PBE predicts that fcc La (space group Fm-3m) (remark: doubtful) has a linear CTE α_avg (300 K) of 6.457 ppm/K and a heat-capacity-weighted average of the mode Grüneisen parameters at 300 K of 0.418. Experiment gives La (P63/mmc) a linear thermal expansion coefficient of 4.9 10⁻⁶/K (273 to 373 K) and a Grüneisen parameter of 1 (approximate).